crystal & space group & case & theory & remark & result \\
\hline
V3O6(AsO4) & P-4m2 & - & r2SCAN+rVV10 & - & n-type DOS effective mass 7.4 m0; CB effective density of states at 300 K 5e+20 cm^-3; CB1–CB2 separation 0.27 eV; hole mass 2.0 m0; hole DOS effective mass 2.1 m0; effective valence band density of states (300 K) 7.4e+19 cm^-3 \\
CdCu$_2$SiTe$_2$S$_2$ & C2 & - & r2SCAN meta-GGA & signs depend on the cell's orientation & electro-optic coefficient r$_{12}$ -1.11 pm/V; electro-optic coefficient r$_{61}$ -0.74 pm/V \\
InAlPAs & Pmm2 & +3% uniaxial strain along [001] & DFT (PBEsol) & - & distance from indium to the furthest atom in its first coordination sphere 2.611 Å; mean transverse normal strain -0.995 % \\
Fe$_8$Mo$_3$Ta & P3m1 & - & r2SCAN meta-GGA & - & mean atoms-in-molecules (AIM) charge on Ta 0.99 e; mean atoms-in-molecules (AIM) charge on Mo 0.25 e; mean atoms-in-molecules (AIM) charge on Fe -0.22 e \\